DFT (r2SCAN) gives Al2Au2Sr (P4/nmm, #129) an imaginary dielectric function ε_2 (interband only) at 0.5 eV of 100, an imaginary dielectric function ε_2 (interband only) at 0.75 eV of 64, an imaginary dielectric function ε_2 (interband only) at 1 eV of 38, an imaginary dielectric function ε_2 (interband only) at 1.25 eV of 28, an imaginary dielectric function ε_2 (interband only) at 1.5 eV of 21 and an imaginary dielectric function ε_2 (interband only) at 2 eV of 15.
DFT (r2SCAN) predicts that LaY4Al5 (P4/mmm) has an imaginary dielectric function ε_2 (interband only) at 0.5 eV of 22, an imaginary dielectric function ε_2 (interband only) at 0.75 eV of 16, an imaginary dielectric function ε_2 (interband only) at 1 eV of 22, an imaginary dielectric function ε_2 (interband only) at 1.25 eV of 34, an imaginary dielectric function ε_2 (interband only) at 1.5 eV of 39 and an imaginary dielectric function ε_2 (interband only) at 2 eV of 31.
DFT (r2SCAN) predicts that Ag2Cu3Pd6 (R-3m, #166) has an imaginary dielectric function ε_2 (interband only) at 0.5 eV of 45, an imaginary dielectric function ε_2 (interband only) at 0.75 eV of 37, an imaginary dielectric function ε_2 (interband only) at 1 eV of 31, an imaginary dielectric function ε_2 (interband only) at 1.25 eV of 25, an imaginary dielectric function ε_2 (interband only) at 1.5 eV of 21 and an imaginary dielectric function ε_2 (interband only) at 2 eV of 16.
DFT (r2SCAN) predicts that YPd4In2Al (R-3m) has an imaginary dielectric function ε_2 (interband only) at 0.5 eV of 66, an imaginary dielectric function ε_2 (interband only) at 0.75 eV of 32, an imaginary dielectric function ε_2 (interband only) at 1 eV of 23, an imaginary dielectric function ε_2 (interband only) at 1.25 eV of 20, an imaginary dielectric function ε_2 (interband only) at 1.5 eV of 14 and an imaginary dielectric function ε_2 (interband only) at 2 eV of 7.5.
DFT (r2SCAN) predicts that Au3Sc (I4/mmm, #139) has an imaginary dielectric function ε_2 (interband only) at 0.5 eV of 43, an imaginary dielectric function ε_2 (interband only) at 0.75 eV of 45, an imaginary dielectric function ε_2 (interband only) at 1 eV of 39, an imaginary dielectric function ε_2 (interband only) at 1.25 eV of 20, an imaginary dielectric function ε_2 (interband only) at 1.5 eV of 14 and an imaginary dielectric function ε_2 (interband only) at 2 eV of 11.
DFT (r2SCAN) predicts that InSc7 (Fm-3m, #225) has an imaginary dielectric function ε_2 (interband only) at 0.5 eV of 86, an imaginary dielectric function ε_2 (interband only) at 0.75 eV of 64, an imaginary dielectric function ε_2 (interband only) at 1 eV of 42, an imaginary dielectric function ε_2 (interband only) at 1.25 eV of 29, an imaginary dielectric function ε_2 (interband only) at 1.5 eV of 21 and an imaginary dielectric function ε_2 (interband only) at 2 eV of 10.
DFT (r2SCAN) predicts that Sc3Rh4Cu (R-3m) has an imaginary dielectric function ε_2 (interband only) at 0.5 eV of 48, an imaginary dielectric function ε_2 (interband only) at 0.75 eV of 41, an imaginary dielectric function ε_2 (interband only) at 1 eV of 40, an imaginary dielectric function ε_2 (interband only) at 1.25 eV of 39, an imaginary dielectric function ε_2 (interband only) at 1.5 eV of 27 and an imaginary dielectric function ε_2 (interband only) at 2 eV of 15.
DFT (r2SCAN) gives Cu2YLa2 (P4/mbm, #127) an imaginary dielectric function ε_2 (interband only) at 0.5 eV of 94, an imaginary dielectric function ε_2 (interband only) at 0.75 eV of 66, an imaginary dielectric function ε_2 (interband only) at 1 eV of 48, an imaginary dielectric function ε_2 (interband only) at 1.25 eV of 37, an imaginary dielectric function ε_2 (interband only) at 1.5 eV of 23 and an imaginary dielectric function ε_2 (interband only) at 2 eV of 11.
DFT (r2SCAN) gives RuZr3N (Cmcm, #63) an imaginary dielectric function ε_2 (interband only) at 0.5 eV of 70, an imaginary dielectric function ε_2 (interband only) at 0.75 eV of 42, an imaginary dielectric function ε_2 (interband only) at 1 eV of 35, an imaginary dielectric function ε_2 (interband only) at 1.25 eV of 29, an imaginary dielectric function ε_2 (interband only) at 1.5 eV of 27 and an imaginary dielectric function ε_2 (interband only) at 2 eV of 20.
DFT (r2SCAN) predicts that Ga2ZnAg6 (C2/m, #12) has an imaginary dielectric function ε_2 (interband only) at 0.5 eV of 126, an imaginary dielectric function ε_2 (interband only) at 0.75 eV of 69, an imaginary dielectric function ε_2 (interband only) at 1 eV of 41, an imaginary dielectric function ε_2 (interband only) at 1.25 eV of 29, an imaginary dielectric function ε_2 (interband only) at 1.5 eV of 20 and an imaginary dielectric function ε_2 (interband only) at 2 eV of 12.
DFT (r2SCAN) gives Ga5IrSc3 (Amm2, #38) an imaginary dielectric function ε_2 (interband only) at 3 eV of 18 and an imaginary dielectric function ε_2 (interband only) at 5 eV of 10.
DFT (r2SCAN) gives NiYbH3 (Pm-3m, #221) an imaginary dielectric function ε_2 (interband only) at 3 eV of 7.3 and an imaginary dielectric function ε_2 (interband only) at 5 eV of 5.0.
DFT (r2SCAN) predicts that RuCrTi2 (P4/mmm, #123) has an imaginary dielectric function ε_2 (interband only) at 0.5 eV of 48, an imaginary dielectric function ε_2 (interband only) at 0.75 eV of 20, an imaginary dielectric function ε_2 (interband only) at 1 eV of 7.7, an imaginary dielectric function ε_2 (interband only) at 1.25 eV of 12, an imaginary dielectric function ε_2 (interband only) at 1.5 eV of 18 and an imaginary dielectric function ε_2 (interband only) at 2 eV of 27.
r²SCAN+rVV10 gives La4P2SeBr (P2/m, #10) an imaginary dielectric function ε_2 (interband only) at 0.5 eV of 29, an imaginary dielectric function ε_2 (interband only) at 0.75 eV of 16, an imaginary dielectric function ε_2 (interband only) at 1 eV of 16, an imaginary dielectric function ε_2 (interband only) at 1.25 eV of 5.7, an imaginary dielectric function ε_2 (interband only) at 1.5 eV of 2.8 and an imaginary dielectric function ε_2 (interband only) at 2 eV of 1.5.
r²SCAN+rVV10 predicts that RhLa4PSe2 (P2/m, #10) has an imaginary dielectric function ε_2 (interband only) at 0.5 eV of 32, an imaginary dielectric function ε_2 (interband only) at 0.75 eV of 13, an imaginary dielectric function ε_2 (interband only) at 1 eV of 6.6, an imaginary dielectric function ε_2 (interband only) at 1.25 eV of 4.1, an imaginary dielectric function ε_2 (interband only) at 1.5 eV of 4.1 and an imaginary dielectric function ε_2 (interband only) at 2 eV of 7.5.
DFT (r2SCAN) predicts that InAu3Y2 (Fmmm, #69) has an imaginary dielectric function ε_2 (interband only) at 3 eV of 8.4 and an imaginary dielectric function ε_2 (interband only) at 5 eV of 7.4.
DFT (r2SCAN) gives IrRhMg2 (Cm, #8) an imaginary dielectric function ε_2 (interband only) at 3 eV of 14 and an imaginary dielectric function ε_2 (interband only) at 5 eV of 7.0.
DFT (r2SCAN) gives Pd4Sc3Ca (R-3m, #166) an imaginary dielectric function ε_2 (interband only) at 3 eV of 4.7 and an imaginary dielectric function ε_2 (interband only) at 5 eV of 11.
DFT (r2SCAN) predicts that Al3Pt2Ca (C2/m, #12) has an imaginary dielectric function ε_2 (interband only) at 3 eV of 6.0 and an imaginary dielectric function ε_2 (interband only) at 5 eV of 6.6.
DFT (r2SCAN) predicts that Mg5Ca (P6/mmm, #191) has an imaginary dielectric function ε_2 (interband only) at 0.5 eV of 51, an imaginary dielectric function ε_2 (interband only) at 0.75 eV of 37, an imaginary dielectric function ε_2 (interband only) at 1 eV of 50, an imaginary dielectric function ε_2 (interband only) at 1.25 eV of 32, an imaginary dielectric function ε_2 (interband only) at 1.5 eV of 28 and an imaginary dielectric function ε_2 (interband only) at 2 eV of 14.
DFT (r2SCAN) gives InPt2Ca3 (Immm, #71) an imaginary dielectric function ε_2 (interband only) at 3 eV of 10 and an imaginary dielectric function ε_2 (interband only) at 5 eV of 5.1.
DFT (r2SCAN) predicts that Al4RhLa (Cmcm, #63) has an imaginary dielectric function ε_2 (interband only) at 0.5 eV of 47, an imaginary dielectric function ε_2 (interband only) at 0.75 eV of 53, an imaginary dielectric function ε_2 (interband only) at 1 eV of 42, an imaginary dielectric function ε_2 (interband only) at 1.25 eV of 34, an imaginary dielectric function ε_2 (interband only) at 1.5 eV of 29 and an imaginary dielectric function ε_2 (interband only) at 2 eV of 19.
DFT (r2SCAN) gives Ca5PtGa2 (I4/mcm) an imaginary dielectric function ε_2 (interband only) at 0.5 eV of 64, an imaginary dielectric function ε_2 (interband only) at 0.75 eV of 41, an imaginary dielectric function ε_2 (interband only) at 1 eV of 35, an imaginary dielectric function ε_2 (interband only) at 1.25 eV of 22, an imaginary dielectric function ε_2 (interband only) at 1.5 eV of 14 and an imaginary dielectric function ε_2 (interband only) at 2 eV of 11.
DFT (r2SCAN) predicts that Zn3Au2Sr (C2/m, #12) has an imaginary dielectric function ε_2 (interband only) at 3 eV of 5.5 and an imaginary dielectric function ε_2 (interband only) at 5 eV of 4.2.
DFT (r2SCAN) gives PdRhLaGe2 (P4/nmm, #129) an imaginary dielectric function ε_2 (interband only) at 0.5 eV of 47, an imaginary dielectric function ε_2 (interband only) at 0.75 eV of 50, an imaginary dielectric function ε_2 (interband only) at 1 eV of 31, an imaginary dielectric function ε_2 (interband only) at 1.25 eV of 26, an imaginary dielectric function ε_2 (interband only) at 1.5 eV of 20 and an imaginary dielectric function ε_2 (interband only) at 2 eV of 16.
DFT (r2SCAN) predicts that Zn6AgPtSr2 (C2/m, #12) has an imaginary dielectric function ε_2 (interband only) at 0.5 eV of 100, an imaginary dielectric function ε_2 (interband only) at 0.75 eV of 57, an imaginary dielectric function ε_2 (interband only) at 1 eV of 43, an imaginary dielectric function ε_2 (interband only) at 1.25 eV of 32, an imaginary dielectric function ε_2 (interband only) at 1.5 eV of 19 and an imaginary dielectric function ε_2 (interband only) at 2 eV of 13.
DFT (r2SCAN) gives Rh6CuAl5 (Cmmm) an imaginary dielectric function ε_2 (interband only) at 3 eV of 12 and an imaginary dielectric function ε_2 (interband only) at 5 eV of 4.6.
DFT (r2SCAN) predicts that In8RhY2 (P4/mmm, #123) has an imaginary dielectric function ε_2 (interband only) at 3 eV of 12 and an imaginary dielectric function ε_2 (interband only) at 5 eV of 7.1.
DFT (r2SCAN) gives In3IrNb12 (Pmmm, #47) an imaginary dielectric function ε_2 (interband only) at 3 eV of 18 and an imaginary dielectric function ε_2 (interband only) at 5 eV of 10.
DFT (r2SCAN) predicts that Pt3Pd2Ca (P6/mmm, #191) has an imaginary dielectric function ε_2 (interband only) at 3 eV of 11 and an imaginary dielectric function ε_2 (interband only) at 5 eV of 4.9.
r²SCAN+rVV10 gives SnSr2BaN (P4/mmm, #123) an imaginary dielectric function ε_2 (interband only) at 3 eV of 8.9 and an imaginary dielectric function ε_2 (interband only) at 5 eV of 4.7.
DFT (r2SCAN) gives Y4C (P-3m1) an imaginary dielectric function ε_2 (interband only) at 3 eV of 12 and an imaginary dielectric function ε_2 (interband only) at 5 eV of 5.2.